{"formula": "C₇H₄S₃", "sg": "C2/c, monoclinic", "xc": "r²SCAN+rVV10", "conventional cell volume (112 atoms) [Å³]": 1435, "volume per atom [Å³]": 12.81}
{"formula": "TiSnS4", "sg": "P21/c", "xc": "DFT-r2SCAN", "conventional cell volume [Å³]": 232.8, "number of atoms in the cell": 12}
{"formula": "RbKSe₃", "sg": "Cmc2₁, orthorhombic", "xc": "DFT-r2SCAN", "conventional cell volume (20 atoms) [Å³]": 659.4, "volume per atom [Å³]": 32.97}
{"formula": "Ba6RhAu2Zn", "sg": "R3", "xc": "DFT-r2SCAN", "conventional cell volume (hexagonal axes) [Å³]": 1239, "number of atoms in the cell": 30}
{"formula": "huntite-type gadolinium iron borate", "xc": "r²SCAN+U", "conventional cell volume (hexagonal axes) [Å³]": 603.6, "number of formula units Z": 3}
{"formula": "Rb3CrCl5", "sg": "C2/c", "xc": "r²SCAN+U+rVV10", "conventional cell volume (36 atoms) [Å³]": 1041}
{"formula": "roquesite (copper indium sulfide)", "xc": "PET-OMAD-S (machine-learned potential)", "conventional cell volume [Å³]": 332.3, "number of atoms in the cell": 16}
{"formula": "CsLi2F3", "sg": "I4/mmm", "xc": "DFT-r2SCAN", "conventional cell volume [Å³]": 161.2, "number of formula units Z": 2}
{"formula": "LiBeBO₃", "sg": "C222₁, orthorhombic", "xc": "DFT-r2SCAN", "conventional cell volume (Z = 4) [Å³]": 167.3}
{"formula": "BaBe₂Ge₂", "sg": "I4/mmm, tetragonal", "xc": "DFT-PBE", "conventional cell volume (10 atoms) [Å³]": 187.6}
{"formula": "BaPtO3", "sg": "Cmcm", "xc": "DFT-PBEsol", "conventional cell volume (20 atoms) [Å³]": 269.1, "volume per atom [Å³]": 13.45}
{"formula": "Y₃Al", "sg": "Pm3̄m, cubic", "xc": "DFT-r2SCAN", "conventional cell volume (4 atoms) [Å³]": 109.5}
{"formula": "AgAsF6", "sg": "Fm-3m", "xc": "r²SCAN+rVV10", "conventional cell volume [Å³]": 570.2, "number of formula units Z": 4}
{"formula": "TeSbI", "sg": "P3m1, trigonal", "xc": "r²SCAN+D3(BJ)", "conventional cell volume (3 atoms) [Å³]": 109.4, "volume per atom [Å³]": 36.47}
{"formula": "Y₂Ru₂Zn", "sg": "Immm, orthorhombic", "xc": "r²SCAN+rVV10", "conventional cell volume [Å³]": 196.4, "number of atoms in the cell": 10}
{"formula": "MnSn2F6", "sg": "C2/c", "xc": "r²SCAN+U+rVV10", "conventional cell volume (36 atoms) [Å³]": 630.7}
{"formula": "ReH₂Cl₆", "sg": "C2/c, monoclinic", "xc": "r²SCAN+rVV10", "conventional cell volume (Z = 4) [Å³]": 789.1}
{"formula": "CuAl₁₅Sn₈O₃₂", "sg": "P1, triclinic", "xc": "DFT-r2SCAN", "conventional cell volume [Å³]": 782.3, "number of atoms in the cell": 56}
{"formula": "Sn₂Si₃Ge₅", "sg": "I4̄m2, tetragonal", "xc": "SevenNet-l3i5 (machine-learned potential)", "conventional cell volume [Å³]": 491.8, "number of atoms in the cell": 20}
{"formula": "mercury telluride", "sg": "P6₃/mmc, hexagonal", "xc": "PET-MAD-S 1.6 (machine-learned potential)", "remark": "doubtful: it relaxed to a cell whose proportions differ from the given one's by over 8%", "conventional cell volume (Z = 2) [Å³]": 142.3}
{"formula": "Ca₂PtAu", "sg": "P4/mmm, tetragonal", "xc": "PET-OMat-S (machine-learned potential)", "conventional cell volume [Å³]": 91.27, "number of formula units Z": 1, "volume per atom [Å³]": 22.82}
{"formula": "Ag₃Pb₃AuBi", "sg": "Pmm2, orthorhombic", "xc": "PET-OMat-S (machine-learned potential)", "conventional cell volume (Z = 1) [Å³]": 204.7}
{"formula": "Sr2PbO4", "sg": "Pbam", "xc": "DFT-r2SCAN", "conventional cell volume [Å³]": 219.5, "number of formula units Z": 2}
{"formula": "Pt2Ni", "sg": "I41/amd", "xc": "DFT-PBEsol", "conventional cell volume [Å³]": 327.6, "number of formula units Z": 8}
{"formula": "CsAgTe₂", "sg": "C2/m, monoclinic", "xc": "DFT-r2SCAN", "conventional cell volume [Å³]": 609.9, "number of formula units Z": 4}
{"formula": "Pb₃Hg₅S₆Se₂", "sg": "P3m1, trigonal", "xc": "HISS", "conventional cell volume (16 atoms) [Å³]": 471.7}
{"formula": "Ba2SrWO6", "sg": "Fm-3m", "xc": "DFT-HSE06", "conventional cell volume (40 atoms) [Å³]": 635.4, "volume per atom [Å³]": 15.89}
{"formula": "hexagonal close-packed thulium", "xc": "DFT-r2SCAN", "conventional cell volume [Å³]": 60.98, "number of atoms in the cell": 2, "volume per atom [Å³]": 30.49}
{"formula": "ZnGeSn₂O₆", "sg": "R3, rhombohedral", "xc": "MACE-MPA-0 (machine-learned potential)", "conventional cell volume (hexagonal axes) [Å³]": 376.7, "number of atoms in the cell": 30}
{"formula": "Rb₂NaRhF₆", "sg": "Fm3̄m, cubic", "xc": "DFT-PBEsol", "conventional cell volume (40 atoms) [Å³]": 607.0}
{"formula": "Mn2VGe", "sg": "Fm-3m", "xc": "DFT-r2SCAN", "conventional cell volume [Å³]": 223.0, "number of formula units Z": 4, "volume per atom [Å³]": 13.94}
{"formula": "Ge4Sn4SeSTe6", "sg": "I4mm", "xc": "DFT-PBEsol", "conventional cell volume (32 atoms) [Å³]": 870.9}